{"compound": "HfAuBa₂Se₅", "space_group": "Cmc2₁", "method": "r2SCAN+rVV10", "N_5d(EF) of Ba in states/(eV·Ba atom)": 0.035, "N_5d(EF) of Au in states/(eV·Au atom)": 0.29, "N_5d(EF) of Hf in states/(eV·Hf atom)": 0.031, "N_4p(EF) of Se in states/(eV·Se atom)": 0.24}